DFT results

crystal, space group, method, result
Y3WC3, Cmcm, DFT-r2SCAN, conventional cell volume (Z = 4) 483.3 Å³
orthorhombic Hf3Ni4Ge4, "Immm, no. 71", DFT-r2SCAN, conventional cell volume (Z = 2) 323.0 Å³
tetragonal PtSe, "P42/mmc, no. 131", DFT (LDA), conventional cell volume 83.83 Å³; number of formula units Z 2
monoclinic calcium metavanadate, "C2/m, no. 12", vdW-DF-cx, conventional cell volume 250.4 Å³; number of formula units Z 2
tetragonal K2HgSnSe4, "I-42m, no. 121", DFT-r2SCAN, conventional cell volume (16 atoms) 464.8 Å³
tetragonal manganese silicide, "P4/mmm, no. 123", DFT-r2SCAN, conventional cell volume (2 atoms) 22.24 Å³; volume per atom 11.12 Å³
monoclinic V2MnPd8, "C2/m, no. 12", SevenNet-l3i5 (machine-learned potential), conventional cell volume 328.6 Å³; number of atoms in the cell 22
Ta3Ru, Immm, DFT-HSE06, conventional cell volume 133.9 Å³; number of atoms in the cell 8
tetragonal Sr2CuFeO3S, "P4/nmm, no. 129", SevenNet-0 (machine-learned potential), conventional cell volume 245.0 Å³; number of formula units Z 2
ThZn4, I4/mmm, DFT-r2SCAN, conventional cell volume (Z = 2) 184.8 Å³; volume per atom 18.48 Å³
AlVSe4, I-4, PET-OMAD-S+D3(BJ) (machine-learned potential), conventional cell volume (Z = 2) 279.5 Å³
Cd2HfSnO6, I4/m, SevenNet-0 (machine-learned potential), conventional cell volume 258.0 Å³; number of formula units Z 2; volume per atom 12.90 Å³